First-principles data

crystal & symmetry & functional & result \\
\hline
marcasite-type osmium diphosphide & - & OFR2 & unit cell volume (Z = 2) 88.26 Å³ \\
Ba$_{2}$CaUO$_{6}$ & P2$_{1}$/c, #14 & r2SCAN & conventional cell volume 327.6 Å³; number of atoms in the cell 20 \\
Zr$_{2}$AuAg & I4/mmm, #139 & r2SCAN & cell volume 155.9 Å³; number of formula units Z 2; volume per atom 19.49 Å³ \\
HfCuGa$_{2}$ & Cmcm, #63 & HSE06 & cell volume (16 atoms) 255.1 Å³ \\
Rb$_{13}$Ag$_{2}$P$_{5}$ & P$\bar{3}$m1, #164 & r2SCAN+rVV10 & cell volume V (Z = 1) 672.0 Å³; volume per atom 33.60 Å³ \\
Ba2CeSnO6 & Fm-3m & CHGNet 0.3.0+D3(BJ) (machine-learned potential) & unit cell volume 638.6 Å³; number of atoms in the cell 40; volume per atom 15.97 Å³ \\
Ag$_{2}$Au$_{6}$InSb & C2, #5 & PET-OMat-S (machine-learned potential) & cell volume V (Z = 2) 382.0 Å³; volume per atom 19.10 Å³ \\
Ba$_{2}$SrPb$_{2}$O$_{7}$ & Cc, #9 & r2SCAN & unit cell volume (Z = 4) 793.0 Å³ \\